First-principles data

Task: estimate the PBEsol result for Ti$_4$SiN$_3$ (space group P6$_3$/mmc).
Answer: density 5.08 g/cm³, energy above competing phases 8 meV/atom and states at Fermi level 0.45 per eV per atom

Task: estimate the r2SCAN+rVV10 result for non-crystalline GeO$_2$–TiO$_2$–ZrO$_2$–Ta$_2$O$_5$ (69.7 mol% GeO$_2$, 15.4 mol% TiO$_2$, 12.3 mol% ZrO$_2$, 2.6 mol% Ta$_2$O$_5$) (remark: a learned potential made the glass).
Answer: density 4.104 g/cm³, Young's modulus 56.703 GPa, mean coordination of the cations 4.502, mean bond length 1.837 Å and formation energy -2.231 eV/atom

Task: estimate the r2SCAN result for Ba$_6$In$_7$O$_{16}$ (space group I$\bar{4}$3d).
Answer: density 4.73 g/cm³, energy above competing phases 92 meV/atom, cohesive energy 4.74 eV/atom and states at Fermi level 0.08 per eV per atom

Task: estimate the r2SCAN+rVV10 result for non-crystalline Ta$_2$O$_5$–Nb$_2$O$_5$–HfO$_2$ (50.9 mol% Ta$_2$O$_5$, 24.6 mol% Nb$_2$O$_5$, 24.6 mol% HfO$_2$) (remark: a learned potential made the glass).
Answer: density 6.70 g/cm³